First-principles data

| compound | space group | theory | colour CIELAB (L*) | colour CIELAB (a*) | colour CIELAB (b*) | colour CIELAB (C*) |
|---|---|---|---|---|---|---|
| BaFe2P2 | I4/mmm | DFT (r2SCAN) | 74 | -2 | 5 | 5 |
| Ti2Ga | P6_3/mmc, #194 | DFT (r2SCAN) | 78 | 2 | 2 | 3 |
| MgNi2Al2 | P4/mbm, #127 | DFT (r2SCAN) | 80 | 1 | 4 | 5 |
| Ta2NbIn | P4/mmm, #123 | DFT (r2SCAN) | 78 | 2 | -2 | 2 |
| Y3PdZn8 | R3m, #160 | DFT (r2SCAN) | 80 | 0.00 | 9 | 9 |
| Au2ZnIn2 | Pmmn | DFT (r2SCAN) | 86 | 4 | 0.00 | 4 |
| Y3Ag2Zn2 | C2/m, #12 | DFT (r2SCAN) | 76 | 3 | 2 | 3 |
| MgHfRhPd | F-43m | DFT (r2SCAN) | 67 | 7 | -1 | 7 |
| Pd2PtBi4 | C2/m, #12 | r²SCAN+rVV10 | 86 | 0.00 | 6 | 6 |
| CaLa5Au6 | Immm | DFT (r2SCAN) | 84 | -8 | 20 | 21 |
| FeCo5 | P4/mmm | DFT (r2SCAN) | 83 | 0.00 | 5 | 5 |
| Mg2Co3P | R-3m, #166 | DFT (r2SCAN) | 82 | 0.00 | 7 | 7 |
| Zr2AuGe2 | P4/mbm, #127 | DFT (r2SCAN) | 75 | 2 | -3 | 3 |
| HfTiZnAl | P4mm, #99 | DFT (r2SCAN) | 78 | -1 | 2 | 2 |
| La8PtCu2 | C2/m | DFT (r2SCAN) | 86 | -3 | 6 | 7 |
| LaPdGa5 | P4/mmm, #123 | DFT (r2SCAN) | 86 | 0.00 | 3 | 3 |
| Sc11Ir4 | Fm-3m, #225 | DFT (r2SCAN) | 73 | 0.00 | 0.00 | 0.00 |
| BaInSi | P6_3/mmc, #194 | DFT (r2SCAN) | 71 | 2 | 0.00 | 2 |
| GdCuSi | P6_3/mmc, #194 | DFT (r2SCAN) | 70 | 13 | 11 | 17 |
| MgZr3As4 | Cmmm | DFT (r2SCAN) | 69 | 6 | 7 | 9 |
| LiPb2Br6 | Pnnm, #58 | r²SCAN+rVV10 | 42 | 2 | -1 | 2 |
| Sc4MgRh2Pd | R-3m, #166 | DFT (r2SCAN) | 70 | 2 | 9 | 9 |
| La2Pd4Al3 | Cmce, #64 | DFT (r2SCAN) | 77 | 1 | 4 | 4 |
| ScPdGa3 | Pm-3m, #221 | DFT (r2SCAN) | 78 | 1 | 0.00 | 1 |